Compound, Space group, Case, Method, Remark, Result, experimental value
Sm₂OSeF₂, P6₃/m, -, r2SCAN meta-GGA, -, samarium 5d occupation number per atom 1.3; occupied Sm 5d band center relative to the valence band maximum -3.64 eV; oxygen 2p occupation number per atom 4.9; occupied O 2p band center relative to the valence band maximum -2.70 eV; selenium 4p occupation number per atom 4.8; occupied Se 4p band center relative to the valence band maximum -1.16 eV, -
Re₄Si₇, Cm, conduction electrons, r2SCAN with spin–orbit coupling, "The undoped crystal's own electrons and holes change the coefficient by 10 μV/K or more up to 10²⁰ per cm³ at 300 K, up to 10²⁰ at 600 K and up to 10²⁰ at 900 K, and the second set's often at heavier doping and lower temperature too. Those values, of which some even have their sign reversed, hang on the overlap, and on giving electrons and holes the same relaxation time. HSE06 gives these bands a gap of 0.25 eV", "Seebeck coefficient (1e+18 cm⁻³ doping, 900 K) -12 μV K⁻¹; Seebeck coefficient (1e+19 cm⁻³ doping, 900 K) -17 μV K⁻¹; Seebeck coefficient (1e+20 cm⁻³ doping, 900 K) -64 μV K⁻¹; Seebeck coefficient (1e+21 cm⁻³ doping, 900 K) -102 μV K⁻¹", -
SrGaS₃, P-1, -, r2SCAN meta-GGA, -, abs(C_Q) for Ga 28.4 MHz; Ga NQR frequency ν_NQR (highest line) 15.3 MHz, -
Ga₃AlPAs₃, R3m, at 2 GPa, MACE-MPA-0 (machine-learned potential), -, min. optical phonon freq. at Γ (imag. as negative) 51.50 cm⁻¹, -
RbTi₂OSe₂, P4/mmm, -, HSE06 hybrid DFT, -, size of the largest magnetic moment inside any titanium atomic sphere 0.75 μ_B, -
geikielite (MgTiO₃), -, "+3% biaxial strain in the (11-20) plane, other dimensions held", HSE06 hybrid DFT, -, "theoretical direct gap E_g,dir 5.136 eV", "unstrained MgTiO3 (geikielite, R-3): band gap 3.7 eV"
GaNb₃O₉, Pmc2₁, -, r2SCAN shifted to the HSE06 gap, -, direct absorption edge (α = 1 μm⁻¹) 4.29 eV; theoretical optical absorption onset relative to E_g 0.24 eV; direct absorption edge (α = 10 μm⁻¹) 4.62 eV; optical absorption coefficient for vertical transitions at a wavelength of 589 nm 0.00 per μm; maximum theoretical PV efficiency for a 0.5-micrometer-thick absorber (direct absorption only) 0.0 %, -
NaPmO₂, R-3m, -, r2SCAN meta-GGA, 4f moments left out, total magnetic moment per atom 0.00 μB/atom, -
CrO(OH), Pmn21, at 300 K, r2SCAN+U, -, 50% thermal conductivity accumulation frequency 137 cm⁻¹; 90% thermal conductivity accumulation frequency 238 cm⁻¹, -
Y₆As₃TeS₂, C2/m, -, r2SCAN meta-GGA, -, "ħω_p 4.05 eV; √⟨v_F²⟩ 6.81 ×10⁵ m/s; figure of merit ρ_0λ 21.5 ×10⁻¹⁶ Ω m²; minimum plasma energy ħω_p 3.57 eV; ω_p,max 4.55 eV; ρλ along the most favorable axis 18.4 ×10⁻¹⁶ Ω m²", -
Sc12TiAl3, P4/mmm, -, r2SCAN meta-GGA, -, atomic volume 22.2 Å^3/atom, -
CsSCN, Pnma, -, r2SCAN+rVV10, -, electron effective mass 1.00 mₑ, -